{"compound": "EuI2", "space_group": "Pbca", "system": "Br substituting for I (3-fold site), 1 in 16", "method": "HSE06", "remark": "doubtful: it includes the strain energy of another functional's geometry", "substitution energy [eV]": -0.53}
{"compound": "LaY2TaO7(110) surface", "space_group": "Cmcm", "system": "top layer half a layer of O, then 2 O and Y, from the bulk band edges", "method": "r²SCAN", "surface ionization energy [eV]": 6.38}
{"compound": "film of AuCu3-type TmIn3(100) on hexagonal GdInO3(10-10)", "method": "r2SCAN+rVV10", "remark": "this method failed a lab check: work of separation", "work of separation [J/m²]": 2.32}
{"compound": "Nb2Ru3Ga", "space_group": "P4/mmm", "method": "r²SCAN", "colour CIELAB (L*)": 80, "colour CIELAB (a*)": 0.00, "colour CIELAB (b*)": 0.00, "colour CIELAB (C*)": 0.00}